Al3S2 (R32)
functional: SevenNet-l3i5 (machine-learned potential)
elastic tensor component C11: 32.30 GPa
elastic tensor component C12: 99.42 GPa
elastic tensor component C13: 22.27 GPa
elastic tensor component C33: 80.48 GPa
elastic tensor component C44: -5.41 GPa

YPS4 (I-4)
functional: PET-MAD-S 1.6 (machine-learned potential)
elastic tensor component C11: 45.13 GPa
elastic tensor component C12: 18.66 GPa
elastic tensor component C13: 14.03 GPa
elastic tensor component C33: 22.13 GPa
elastic tensor component C44: 9.73 GPa